Task: estimate the r2SCAN meta-GGA result for the barium molybdenum oxide Ba2MoO5 (space group #107).
Answer: frequency of the strongest IR mode 630 1/cm, highest infrared intensity among the vibrational modes 2002 km/mol, IR intensity summed over all modes 5023 km/mol and highest LO frequency of the IR-active modes 914 1/cm

Q: What does r2SCAN meta-GGA give for La2SiO4(CN2) (space group #14)?
A: The electron effective mass is 24.00 mₑ.

Task: estimate the r²SCAN shifted to the HSE06 gap result for Na3(SeO4)F (space group P-43m).
Answer: static refractive index n(0) 1.54, high-frequency dielectric constant ε∞ 2.37, refractive index at 589 nm 1.55, Abbe's number 55, direct absorption edge (α = 1 μm⁻¹) 6.44 eV and theoretical absorption edge offset above Eg 0.23 eV

Task: estimate the r2SCAN meta-GGA result for BaPdAgGe2 (space group I-4m2).
Answer: L* value 71, a* (CIELAB colour) 9, CIELAB b* 5 and metric chroma C*ab 11

Q: What does r2SCAN meta-GGA give for AcPdPt2Ga2 intermetallic (space group #164)?
A: The absorption cross section per unit volume of a small sphere in water from 400 to 700 nm is 23 μm²/μm³ and the absorption cross section per unit volume of a small sphere in water from 700 to 1350 nm is 4.3 μm²/μm³.

Q: What does r²SCAN+rVV10 give for the barium lanthanum aluminum selenide BaLaAlSe4 (space group #11)?
A: The electron effective mass is 0.64 mₑ.

Task: estimate the r2SCAN meta-GGA result for W3Cr5 intermetallic (space group #38).
Answer: total magnetic moment per atom 0.01 Bohr magnetons per atom

Q: What does r²SCAN with HSE06 band edges give for a S-on-Zn antisite defect (S_Zn) in cadmium zinc sulfide CdZnS2 (space group #33)?
A: The FWHM at room temperature of the luminescence from hole capture by a centre of charge -1 is 0.53 eV.

Q: What does r2SCAN meta-GGA give for Ta7W intermetallic (space group #166)?
A: The density of states at the Fermi energy is 1.12 per eV per atom.

Q: What does r2SCAN meta-GGA give for Nb5Mo4Co intermetallic (space group #123)?
A: The magnetisation μ0M is 0.11 T and the spin polarization at EF is 17 %.

Q: What does r²SCAN+rVV10 give for Ge3S4Se2 (space group P3m1)?
A: The lowest zone-center optical phonon frequency (negative if imaginary) is 22.14 1/cm.

Q: What does r2SCAN meta-GGA give for HfTiMnFe (space group F-43m)?
A: The Hf-5d N(EF) per eV per Hf atom is 0.70, the Ti-3d N(EF) per eV per Ti atom is 0.83, the Mn-3d N(EF) per eV per Mn atom is 1.00 and the Fe-3d N(EF) per eV per Fe atom is 0.56.